Calculated properties

formula & space group & system & theory & remark & result \\
\hline
Mg3V2O8 & R-3m, #166 & conduction-band electrons & HSE06 + SOC & The electrons are so heavy that they may hop rather than move in bands, which the calculation assumes & 900 K Seebeck coefficient when doped to 1e+18 carriers per cubic centimeter -899 μV K⁻¹; 900 K Seebeck coefficient when doped to 1e+19 carriers per cubic centimeter -701 μV K⁻¹; 900 K Seebeck coefficient when doped to 1e+20 carriers per cubic centimeter -502 μV K⁻¹; 900 K Seebeck coefficient when doped to 1e+21 carriers per cubic centimeter -303 μV K⁻¹ \\
Cs3VO(CO3)(O2)2 & Cm & holes & r²SCAN + SOC & The holes are so heavy that they may hop rather than move in bands, which the calculation assumes & 900 K Seebeck coefficient when doped to 1e+18 carriers per cubic centimeter 791 μV K⁻¹; 900 K Seebeck coefficient when doped to 1e+19 carriers per cubic centimeter 592 μV K⁻¹; 900 K Seebeck coefficient when doped to 1e+20 carriers per cubic centimeter 393 μV K⁻¹; 900 K Seebeck coefficient when doped to 1e+21 carriers per cubic centimeter 187 μV K⁻¹ \\
AuPO4 & C2/c, #15 & holes & r²SCAN + SOC & - & 900 K Seebeck coefficient when doped to 1e+18 carriers per cubic centimeter 832 μV K⁻¹; 900 K Seebeck coefficient when doped to 1e+19 carriers per cubic centimeter 633 μV K⁻¹; 900 K Seebeck coefficient when doped to 1e+20 carriers per cubic centimeter 435 μV K⁻¹; 900 K Seebeck coefficient when doped to 1e+21 carriers per cubic centimeter 234 μV K⁻¹ \\
Mg2HgZnSe4 & I-42m & holes & HSE06 + SOC & - & 900 K Seebeck coefficient when doped to 1e+18 carriers per cubic centimeter 708 μV K⁻¹; 900 K Seebeck coefficient when doped to 1e+19 carriers per cubic centimeter 510 μV K⁻¹; 900 K Seebeck coefficient when doped to 1e+20 carriers per cubic centimeter 316 μV K⁻¹; 900 K Seebeck coefficient when doped to 1e+21 carriers per cubic centimeter 147 μV K⁻¹ \\
CoAsO4 & I41md & electrons & r²SCAN+U + SOC & - & 900 K Seebeck coefficient when doped to 1e+18 carriers per cubic centimeter -800 μV K⁻¹; 900 K Seebeck coefficient when doped to 1e+19 carriers per cubic centimeter -602 μV K⁻¹; 900 K Seebeck coefficient when doped to 1e+20 carriers per cubic centimeter -406 μV K⁻¹; 900 K Seebeck coefficient when doped to 1e+21 carriers per cubic centimeter -224 μV K⁻¹ \\
Ba3Sb2P & P-62m, #189 & holes & HSE06 + SOC & - & 900 K Seebeck coefficient when doped to 1e+18 carriers per cubic centimeter -238 μV K⁻¹; 900 K Seebeck coefficient when doped to 1e+19 carriers per cubic centimeter 290 μV K⁻¹; 900 K Seebeck coefficient when doped to 1e+20 carriers per cubic centimeter 206 μV K⁻¹; 900 K Seebeck coefficient when doped to 1e+21 carriers per cubic centimeter 67 μV K⁻¹ \\
ordered Bi2Te1.5Se1.5 & Cm, #8 & conduction-band electrons & HSE06 + SOC & - & 900 K Seebeck coefficient when doped to 1e+18 carriers per cubic centimeter -35 μV K⁻¹; 900 K Seebeck coefficient when doped to 1e+19 carriers per cubic centimeter -89 μV K⁻¹; 900 K Seebeck coefficient when doped to 1e+20 carriers per cubic centimeter -120 μV K⁻¹ \\
Li4NH & I4_1/a, #88 & conduction-band electrons & r²SCAN + SOC & - & 900 K Seebeck coefficient when doped to 1e+18 carriers per cubic centimeter -615 μV K⁻¹; 900 K Seebeck coefficient when doped to 1e+19 carriers per cubic centimeter -420 μV K⁻¹; 900 K Seebeck coefficient when doped to 1e+20 carriers per cubic centimeter -249 μV K⁻¹; 900 K Seebeck coefficient when doped to 1e+21 carriers per cubic centimeter -157 μV K⁻¹ \\
B1 ZnSe & - & conduction-band electrons & r²SCAN + SOC & The undoped crystal's own electrons and holes change the coefficient by 10 μV/K or more up to 10²⁰ per cm³ at 300 K, up to 10²⁰ at 600 K and up to 10²¹ at 900 K, and the second set's often at heavier doping and lower temperature too. Those values, of which some even have their sign reversed, hang on the overlap, and on giving electrons and holes the same relaxation time. r2SCAN can close a real gap. HSE06 gives these bands no gap & 900 K Seebeck coefficient when doped to 1e+18 carriers per cubic centimeter 46 μV K⁻¹; 900 K Seebeck coefficient when doped to 1e+19 carriers per cubic centimeter 45 μV K⁻¹; 900 K Seebeck coefficient when doped to 1e+20 carriers per cubic centimeter 41 μV K⁻¹; 900 K Seebeck coefficient when doped to 1e+21 carriers per cubic centimeter -16 μV K⁻¹ \\
TiS3 & Cmcm, #63 & holes & r²SCAN + SOC & The undoped crystal's own electrons and holes change the coefficient by 10 μV/K or more up to 10¹⁹ per cm³ at 600 K and up to 10¹⁹ at 900 K, and the second set's often at heavier doping and lower temperature too. Those values hang on the gap, and on giving electrons and holes the same relaxation time. r2SCAN usually makes a gap too narrow. HSE06 gives these bands a gap of 1.00 eV & 900 K Seebeck coefficient when doped to 1e+18 carriers per cubic centimeter 38 μV K⁻¹; 900 K Seebeck coefficient when doped to 1e+19 carriers per cubic centimeter 160 μV K⁻¹; 900 K Seebeck coefficient when doped to 1e+20 carriers per cubic centimeter 250 μV K⁻¹; 900 K Seebeck coefficient when doped to 1e+21 carriers per cubic centimeter 124 μV K⁻¹ \\
FeGeSe & P21/c & electrons & r²SCAN + SOC & The undoped crystal's own electrons and holes change the coefficient by 10 μV/K or more up to 10¹⁹ per cm³ at 600 K and up to 10²⁰ at 900 K, and the second set's often at heavier doping and lower temperature too. Those values hang on the gap, and on giving electrons and holes the same relaxation time. r2SCAN usually makes a gap too narrow & 900 K Seebeck coefficient when doped to 1e+18 carriers per cubic centimeter -148 μV K⁻¹; 900 K Seebeck coefficient when doped to 1e+19 carriers per cubic centimeter -167 μV K⁻¹; 900 K Seebeck coefficient when doped to 1e+20 carriers per cubic centimeter -264 μV K⁻¹; 900 K Seebeck coefficient when doped to 1e+21 carriers per cubic centimeter -176 μV K⁻¹ \\
Bi3SbTe6 & P2_1/m, #11 & holes & HSE06 + SOC & - & 900 K Seebeck coefficient when doped to 1e+20 carriers per cubic centimeter 255 μV K⁻¹; 900 K Seebeck coefficient when doped to 1e+21 carriers per cubic centimeter 111 μV K⁻¹ \\